{"formula": "Pt2NiPd2", "sg": "Cm", "xc": "EAM (force field)", "cell volume (Z = 2) [Å³]": 140.0}
{"formula": "open-framework silicon (Si24)", "xc": "PBEsol", "cell volume (24 atoms) [Å³]": 517.6}